Simulation summary

With r2SCAN+U, we obtain for Li₅FeBr₈ [Cmmm] a mean spins with what they induce (Fe) of 5 μB. With r2SCAN, we obtain for RhPt₅ [C2/m] a mean spins with what they induce (Rh) of 1.08 μB. Calculations on TiVCrFe [P4mm] with r2SCAN yield a mean spins with what they induce (V) of 1.41 μB, a mean spins with what they induce (Cr) of 1.42 μB and a mean spins with what they induce (Fe) of 1.15 μB. Calculations on LiCoMnO4 [Imma] with r2SCAN+U yield a mean spins with what they induce (Mn) of 3 μB. Calculations on Ti₂RhAu [P4/mmm] with r2SCAN yield a mean spins with what they induce (Ti) of 0.74 μB. Calculations on Co₅FeS₈ [F4̄3m] with r2SCAN yield a mean spins with what they induce (Fe) of 3.62 μB. With r2SCAN, we obtain for Bi₂Fe₂O₇ [Fd3̄m] a mean spins with what they induce (Fe) of 3.98 μB. With r2SCAN, we obtain for CaMg₁₄FeO₁₆ [Pmmm] a mean spins with what they induce (Fe) of 3.95 μB. Calculations on Zn2MnO3 [Cc] with r2SCAN yield a mean spins with what they induce (Mn) of 4.92 μB. Calculations on Li₆FeO₄ [P4₂/nmc] with r2SCAN+U yield a mean spins with what they induce (Fe) of 4 μB. Calculations on Sr2BiRuO6 [P21/c] with r2SCAN yield a mean spins with what they induce (Ru) of 3 μB. Calculations on SrCrSn₂F₈ [Pmmm] with r2SCAN+U yield a mean spins with what they induce (Cr) of 4 μB.